DFT results

* Cd3Ag6Sb4Se9S3 [#146]: r²SCAN net spin moment 0.00 μB/atom
* MnCa4O5 [#87]: r2SCAN+U net spin moment 0.00 μB/atom
* CuPt4Co3 [#123], (110) facet, slab thickness = 7.6 Å: GGA-PBEsol net spin moment 0.92 μB/atom
* Zr7N8 [#2]: r2SCAN+rVV10 net spin moment 0.00 μB/atom
* Ti4LaBa3O12 [#123]: r2SCAN+U net spin moment 0.05 μB/atom
* dimolybdenum carbide [#140]: r²SCAN net spin moment 0.00 μB/atom
* TlNp2Br8 [P-1]: r2SCAN+rVV10 net spin moment 0.64 μB/atom
* Zr2InSiN5 [#129]: r²SCAN net spin moment 0.00 μB/atom
* Mn3Se2S [#9]: r2SCAN+rVV10 net spin moment 0.00 μB/atom
* Ni2CdTl3F9 [#164]: r2SCAN+U net spin moment 0.00 μB/atom
* Ni4PdPt3 [#25]: GGA-PBEsol net spin moment 0.49 μB/atom
* CuReF6 [Cc]: r²SCAN net spin moment 0.25 μB/atom
* CoIr4 [#87], (110) facet, slab thickness = 8.4 Å: HSE net spin moment 0.51 μB/atom
* SbSOF9 [#62]: r2SCAN+rVV10 net spin moment 0.00 μB/atom
* RhIr2Fe [#119], P = 4 GPa: HSE net spin moment 0.99 μB/atom
* Sr2N2I [#15]: r²SCAN net spin moment 0.00 μB/atom